According to r²SCAN, monoclinic Al7O9N in No. 12 has a unit-cell volume (Z = 4) of 680.0 Å³.

According to PBE0, rock-salt LaP in Fm-3m has a conventional cell volume (8 atoms) of 222.0 Å³.

At the GGA-PBEsol level, orthorhombic Sc2InN3 in No. 71 shows a unit cell volume of 139.5 Å³, a number of formula units Z of 2 and a volume per atom of 11.63 Å³.

At the r²SCAN level, Nb3Rh2Ir in P4/mmm shows a cell volume V of 94.20 Å³, a number of formula units Z of 1 and a volume per atom of 15.70 Å³.

At the GGA-PBEsol level, hexagonal ZrTiInC in No. 187 shows a cell volume V of 130.0 Å³, a number of formula units Z of 2 and a volume per atom of 16.24 Å³.

According to rev-vdW-DF2, trigonal Ti2Pt2Se5Te3 in No. 156 has a unit-cell volume of 279.9 Å³ and a number of formula units Z of 1.

At the r²SCAN level, tetragonal WPt9Ga2 in No. 123 shows a unit cell volume (12 atoms) of 181.3 Å³ and a volume per atom of 15.11 Å³.

At the EAM (force field) level, tetragonal Pt5NiCu4 in No. 123 shows a unit cell volume of 127.5 Å³ and a number of atoms in the cell of 10.

According to r²SCAN, triclinic CsP4H7 in No. 1 has a conventional cell volume of 211.0 Å³ and a number of formula units Z of 1.

At the r²SCAN level, orthorhombic Ta11Ru in No. 71 shows a conventional cell volume (24 atoms) of 421.9 Å³.

At the GGA-PBEsol level, monoclinic TiAlTa2C4 in No. 10 shows a unit cell volume (8 atoms) of 82.98 Å³ and a volume per atom of 10.37 Å³.

At the r2SCAN+rVV10 level, orthorhombic PbTe in No. 63 shows a cell volume (8 atoms) of 270.3 Å³ and a volume per atom of 33.79 Å³.

At the TM level, zircon-type ScVO4 in No. 141 shows a volume of the unit cell (24 atoms) of 284.9 Å³ and a volume per atom of 11.87 Å³.

At the GGA-PBEsol level, pyrite-type RuS2 in No. 205 shows a unit cell volume of 173.6 Å³, a number of atoms in the cell of 12 and a volume per atom of 14.46 Å³.

At the GGA-PBEsol level, rhombohedral Al3BN4 in No. 160 shows a cell volume (hexagonal axes, Z = 3) of 224.8 Å³ and a volume per atom of 9.367 Å³.

According to GGA-PBEsol, tetragonal RuO2 in No. 136 has a unit cell volume of 61.71 Å³, a number of atoms in the cell of 6 and a volume per atom of 10.29 Å³.

At the GGA-PBE level, rhombohedral PbSnSe2 in No. 166 shows a cell volume V (hexagonal axes, 12 atoms) of 345.4 Å³.

At the EAM (force field) level, hexagonal NiCu in No. 187 shows a cell volume (2 atoms) of 23.05 Å³.

According to MACE-MPA-0 (machine-learned potential), orthorhombic Ca2BiSb2 in No. 71 has a unit-cell volume (10 atoms) of 311.5 Å³.

According to GGA-PBE, orthorhombic HfTa3Si4 in No. 25 has a unit cell volume (8 atoms) of 132.1 Å³.

At the HSE level, orthorhombic Zn3Se2Te in No. 44 shows a unit cell volume (Z = 2) of 300.1 Å³ and a volume per atom of 25.01 Å³.

According to GGA-PBEsol, tetragonal Mo5Si3 in I4/mcm has a cell volume (32 atoms) of 449.3 Å³ and a volume per atom of 14.04 Å³.

At the r²SCAN level, tetragonal V6AlGa in No. 115 shows a unit cell volume of 218.0 Å³ and a number of atoms in the cell of 16.

At the r²SCAN level, Na2IrN in P-3m1 shows a unit cell volume (4 atoms) of 70.32 Å³ and a volume per atom of 17.58 Å³.

At the r2SCAN+rVV10 level, trigonal W3Te4Se2 in No. 156 shows a volume of the unit cell of 221.7 Å³, a number of atoms in the cell of 9 and a volume per atom of 24.63 Å³.

According to r²SCAN, hexagonal NiInBi in No. 186 has a unit cell volume of 133.5 Å³ and a number of atoms in the cell of 6.

At the PET-OMat-S (machine-learned potential) level, D022-MgAl3 shows a unit cell volume (8 atoms) of 142.2 Å³.

At the GGA-PBEsol level, monoclinic KSnH in No. 11 shows a unit cell volume of 159.5 Å³, a number of atoms in the cell of 6 and a volume per atom of 26.59 Å³.

According to PET-OMat-S (machine-learned potential), matlockite-type NdOCl has a unit-cell volume of 113.2 Å³ and a number of formula units Z of 2.

According to PBEsol+D3, tetragonal CuInTe2 in No. 122 has a unit cell volume of 456.6 Å³, a number of formula units Z of 4 and a volume per atom of 28.54 Å³.

At the r²SCAN level, orthorhombic AgTaWO6 in No. 46 shows a unit cell volume (Z = 4) of 556.2 Å³.

At the HSE level, hexagonal close-packed Lu shows a unit cell volume of 61.16 Å³ and a number of atoms in the cell of 2.